Computed values

r²SCAN+rVV10 run on PtSnSe4 [C2/m] finished: closest Pt–Se contact distance = 2.52 Å, closest Sn–Se contact distance = 2.69 Å
DFT (r2SCAN) run on amorphous TiO2–ZnO–Nb2O5 (51.9 mol% TiO2, 37.6 mol% ZnO, 10.5 mol% Nb2O5) (remark: a learned potential made the glass) finished: ε(0) = 25.201
anisotropic Eliashberg theory in r²SCAN run on Ti3Nb2CN4 [R-3m] finished: anisotropic Migdal–Eliashberg critical temperature T_c calculated with r²SCAN = 19.9 K
DFT (r2SCAN) run on La2CoGa4Sn2 [No. 139] finished: EFG tensor eigenvalue V_zz for Sn = 0.56 ×10²¹ V/m², η of the EFG at Sn = 0.71
DFT (r2SCAN) run on Ag2NiGeS4 [P1], at 300 K finished: 50% quantile of the κ_L-weighted phonon frequency distribution = 29 cm⁻¹, 90% quantile of the κ_L-weighted phonon frequency distribution = 114 cm⁻¹
DFT (r2SCAN) run on Ag5AuZn6 [No. 71] finished: volume = 15.5 Å³/atom
DFT (r2SCAN) run on La3In2Ga [P-3m1] finished: Fermi-level DOS projected onto La 5d orbitals (per eV per La atom) = 0.56, Fermi-level DOS projected onto La 4f orbitals (per eV per La atom) = 0.058, Fermi-level DOS projected onto In 5s orbitals (per eV per In atom) = 0.033, Fermi-level DOS projected onto In 5p orbitals (per eV per In atom) = 0.20, Fermi-level DOS projected onto Ga 4s orbitals (per eV per Ga atom) = 0.030, Fermi-level DOS projected onto Ga 4p orbitals (per eV per Ga atom) = 0.24
DFT-LDA run on LiScI4 [No. 12], 2D sheet, 2L finished: cleaving energy = 0.19 J/m²
AM05 run on MgTiAgIn [P4mm] finished: computed band-gap energy = 0.00 eV
hybrid DFT (HSE06) run on K2NaInH6 [Fm-3m] finished: computed minimum direct band gap = 2.63 eV, computed band gap in the presence of spin-orbit coupling = 2.21 eV
r²SCAN with HSE06 band edges run on potassium uranate (K2UO4) [No. 139], uranium self-interstitial (U_i) (remark: further charges may be stable) finished: trap level E_t − E_v (2+/0) = 2.43 eV, trap depth E_c − E_t (2+/0) = 1.49 eV
DFT (r2SCAN) run on HfZr4TiSi4 [No. 83] finished: ⟨q_Bader⟩(Hf) = 0.90 e, ⟨q_Bader⟩(Zr) = 1.25 e, ⟨q_Bader⟩(Ti) = 0.89 e, ⟨q_Bader⟩(Si) = -1.69 e